Simulation summary

Formula	Space group	Functional	Result
ScPd2In3	Pmc21	r2SCAN	E above hull 59 meV atom⁻¹; cohesion energy 3.84 eV per atom; D(E<sub>F</sub>) 0.34 per eV per atom; bare Sommerfeld coefficient 4.80 mJ/(mol K²); density 8.36 g/cm^3
Sm<sub>4</sub>Ge<sub>3</sub>S<sub>12</sub>	R3c	r2SCAN	entropy of lattice vibrations at 50 K 74 J/(mol K); entropy of lattice vibrations at 100 K 205 J/(mol K); entropy of lattice vibrations at 200 K 429 J/(mol K); entropy of lattice vibrations at 298 K 593 J/(mol K); entropy of lattice vibrations at 600 K 906 J/(mol K); entropy of lattice vibrations at 1000 K 1144 J/(mol K)